Simulation summary

According to r2SCAN meta-GGA, hexagonal Hf2PTe (space group No. 194) has a calculated band gap of 0.00 eV.
At the r2SCAN meta-GGA level, tetragonal Ag2Al (space group No. 139) shows a density of states within about 0.2 eV of the Fermi level of 0.209 states/eV per atom and a mean Fermi velocity of 12.54 10⁵ m/s.
At the HSE06 hybrid DFT level, trigonal Ba3P2S8 (space group No. 164) shows an electronic permittivity of 4.67, a refractive index of 2.16, a birefringence of 0.026, a reflectance below the gap of 0.135 and an electronic polarisability of 43.3 Å³ per formula unit.
According to r²SCAN+rVV10, monoclinic Rb2CdSbH (space group No. 11) has an electrons per atom (filled shells, Rb 4p) of 6.0, a band centre from the valence band top (filled shells, Rb 4p) of -11.71 eV, an electrons per atom (filled shells, Cd 4d) of 10, a band centre from the valence band top (filled shells, Cd 4d) of -8.59 eV, an electrons per atom (filled shells, Sb 5s) of 1.8 and a band centre from the valence band top (filled shells, Sb 5s) of -7.91 eV.